First-principles data

C2H6CuISe in P21/c | r2SCAN+rVV10 | E$_{hull}$: 60 meV/atom | atomisation energy per atom: 3.59 eV per atom | crystal density: 3.43 g/cm³ | E$_{form}$ (SOC): -0.159 eV per atom